Computed values

When BaCu4P2 [R-3m, #166] is calculated with DFT-r2SCAN, the conventional cell volume (hexagonal axes) is 348.6 Å³ and the number of formula units Z is 3.
When lead monosulfide [Cmcm, #63] is calculated with r²SCAN+rVV10, the cell volume is 206.4 Å³, the number of atoms in the cell is 8 and the volume per atom is 25.80 Å³.
We ran PBE+D3(BJ) on Al4Se3S [P3m1] and found that its unit cell volume is 189.5 Å³, its number of formula units Z is 1 and its volume per atom is 23.68 Å³.
We ran SevenNet-0 (machine-learned potential) on Hf2SiGeO8 [P2/m, #10] and found that its unit cell volume is 128.9 Å³ and its number of formula units Z is 1.
We ran DFT-PBE on ZrHfO4 [I41/a, #88] and found that its unit cell volume is 274.5 Å³, its number of formula units Z is 4 and its volume per atom is 11.44 Å³.
We ran r²SCAN0 on chalcopyrite TlCuSe2 and found that its unit-cell volume (16 atoms) is 404.2 Å³.
We ran r²SCAN+rVV10 on Cu2Hg2SnSe5 [P1, #1] and found that its volume of the unit cell (Z = 1) is 258.0 Å³.
We ran DFT-PBEsol on zinc-blende aluminium nitride and found that its unit cell volume (8 atoms) is 83.89 Å³ and its volume per atom is 10.49 Å³.
When Ba8Si3GeO16 [Pm, #6] is calculated with r²SCAN+rVV10, the unit cell volume (28 atoms) is 446.7 Å³.
When MgIn4GaO8 [R3m, #160] is calculated with DFT-r2SCAN, the unit-cell volume (hexagonal axes, Z = 3) is 544.1 Å³.
When NaNCO [Cm, #8] is calculated with optB88-vdW, the unit-cell volume is 109.2 Å³, the number of atoms in the cell is 8 and the volume per atom is 13.65 Å³.
We ran MACE-MPA-0 (machine-learned potential) on YInOSe2 [P4/nmm] and found that its unit cell volume (Z = 2) is 219.8 Å³.
We ran r²SCAN+rVV10 on Ga2Al2Ge3SiSe4 [R3m, #160] and found that its unit cell volume (hexagonal axes) is 861.5 Å³ and its number of formula units Z is 3.
We ran HSE06+D3(BJ) on TaPtS3Se [Pm, #6] and found that its unit-cell volume is 109.1 Å³, its number of formula units Z is 1 and its volume per atom is 18.18 Å³.
When CoCuIr4O8 [F-43m, #216] is calculated with MACE-MPA-0 (machine-learned potential), the volume of the unit cell (Z = 4) is 656.8 Å³.
When potassium hexafluoroplatinate [P-3m1, #164] is calculated with PET-MAD-S 1.6 (machine-learned potential), the conventional cell volume (Z = 1) is 131.6 Å³.